Within r2SCAN+rVV10, C6H16N2O10Te2V2 (space group P-1) is found to have a magnitude of the V quadrupole coupling constant of 3.69 MHz, a highest nuclear quadrupole resonance frequency of vanadium of 0.706 MHz, a Vzz(Te) of -58.9 ×10²¹ V/m² and a Te quadrupolar asymmetry parameter ηQ of 0.34.